cubic ScNiBi(110)/tetragonal InGaSb2(100) [zincblende (110)] heterostructure
functional: r²SCAN+rVV10 with HSE06 band edges
hole barrier from ScNiBi into InGaSb2: 0.50 eV
electron barrier from InGaSb2 into ScNiBi: 0.60 eV

Na3TlRh2O6 (C2/m)
functional: DFT (r2SCAN)
hull distance: 16 meV atom⁻¹
E_coh per atom: 4.06 eV/atom
calculated density: 6.83 g/cc
formation energy per atom including spin-orbit coupling: -1.283 eV/atom

BaSrCl4 (P4/mmm)
functional: hybrid DFT (HSE06)
volume: 31 A^3/atom

ThCrS3 (#62), (100) slab, 7.1 Å film
functional: hybrid DFT (HSE06)
remark: not the ground state; doubtful: it includes the strain energy of another functional's geometry
surface energy per unit area: 0.4 J m⁻²

SrTeO4 (#60)
functional: DD-r²SCANH with spin-orbit coupling
Eg^dir − Eg (DD-r2SCANH): 0.02 eV

MgAg6Zn5 (#71)
functional: DFT (r2SCAN)
PDOS(EF) of silver 4d orbitals per eV per atom of Ag: 0.030
PDOS(EF) of zinc 3d orbitals per eV per atom of Zn: 0.004

Sr2InTaO6 (#12), Ti_{Ta}, in the growth that favours it most
functional: r²SCAN with HSE06 band edges
remark: further charges may be stable
formation energy at the VBM for charge state 0: 1.46 eV
formation energy at the VBM for charge state -1: 2.62 eV
formation energy at the VBM for charge state -2: 8.04 eV

Ba2Zn2AsSbF2 (#99)
functional: PET-MAD-S 1.6 (machine-learned potential)
volume: 23 A^3/atom